Calculated properties

PbHfN2O8 in P-3
functional: PBEsol
remark: doubtful
harmonic mean of the directional hole effective masses: 2.024 m_0

half-Heusler ZrIrSb
functional: MN15-L
harmonic mean of the directional hole effective masses: 0.377 m_0

Pb5S2SeTe2 in R-3m
functional: TPSS
harmonic mean of the directional hole effective masses: 0.147 m_0

Ge2H2Cl4 in P2_1/c
functional: r²SCAN+rVV10
remark: doubtful
harmonic mean of the directional hole effective masses: 2.375 m_0

K3TeF in Pm-3m
functional: PBEsol+D3(BJ)
harmonic mean of the directional hole effective masses: 0.616 m_0
shear modulus (VRH average): 18.20 GPa
polycrystalline Young's modulus (Hill): 44.56 GPa
elastic modulus C11: 56.66 GPa
elastic modulus C12: 12.11 GPa

HgZn2SSe2 in P3m1
functional: MS-B86bl
remark: doubtful: the gap is so narrow that the bands may be inverted
harmonic mean of the directional hole effective masses: 0.137 m_0

In2Al4As3P3 in P3m1, +1.5% biaxial strain in the (0001) plane
functional: optPBE-vdW
harmonic mean of the directional hole effective masses: 0.249 m_0

AgTlSe2O8 in C2/m
functional: HSE06
remark: doubtful
harmonic mean of the directional hole effective masses: 2.548 m_0

Pb4ZnTeSe4 in I4/m
functional: r2SCAN
harmonic mean of the directional hole effective masses: 0.378 m_0

Si in C2/m, (010)-plane biaxial strain: +2.4%
functional: rMS-RPBEl
harmonic mean of the directional hole effective masses: 0.288 m_0
observed: unstrained Si (diamond, Fd-3m): hole mass 0.5 m_e (298 K)

SiS2 in P2_1/c
functional: LDA
harmonic mean of the directional hole effective masses: 1.240 m_0
shear modulus (VRH average): 11.58 GPa
polycrystalline Young's modulus (Hill): 29.58 GPa
ν_H: 0.277

BaAg2Cl8 in I422
functional: r2SCAN
remark: doubtful
harmonic mean of the directional hole effective masses: 2.719 m_0

Cs5AgO2Te in P4/mmm
functional: r²SCAN+D4
remark: doubtful
harmonic mean of the directional hole effective masses: 1.740 m_0

CuBiO4 in I-4
functional: mTASK
remark: doubtful
harmonic mean of the directional hole effective masses: 3.937 m_0

LiGaSn2O6 in R3
functional: r2SCAN
harmonic mean of the directional hole effective masses: 1.906 m_0

Na2SrSnCl6 in R3
functional: r²SCAN+rVV10
harmonic mean of the directional hole effective masses: 4.650 m_0

Al2Ti2O7 in C2/c, uniaxial [001] strain of +2.25%
functional: PBEsol
remark: doubtful
harmonic mean of the directional hole effective masses: 2.586 m_0

TlCdRhBr6 in P312
functional: PBEsol
harmonic mean of the directional hole effective masses: 2.777 m_0
shear modulus (VRH average): 7.10 GPa
polycrystalline Young's modulus (Hill): 19.00 GPa
elastic modulus C11: 38.97 GPa
elastic modulus C12: 22.65 GPa

HgZn2SeTe2 in Imm2
functional: GLLB-SC
harmonic mean of the directional hole effective masses: 0.148 m_0

HfZr2O6 in Cm
functional: PBEsol
remark: doubtful
harmonic mean of the directional hole effective masses: 1.909 m_0

rhombohedral LaAlO3, [1-100], [11-20] shear strain component = +1.2%
functional: PBEsol
remark: doubtful
harmonic mean of the directional hole effective masses: 1.477 m_0

SrZrAs2O8 in C2/m
functional: rMGGAC
remark: doubtful
harmonic mean of the directional hole effective masses: 4.653 m_0

LiSr2AgP2 in P-6m2
functional: SOGGA11
harmonic mean of the directional hole effective masses: 0.142 m_0
shear modulus (VRH average): 33.59 GPa
polycrystalline Young's modulus (Hill): 80.99 GPa
elastic modulus C11: 106.8 GPa
elastic modulus C12: 30.50 GPa

HgCd4Te5 in Cm, lattice parameters set to HgZn4Te5 values
functional: LDA
harmonic mean of the directional hole effective masses: 0.145 m_0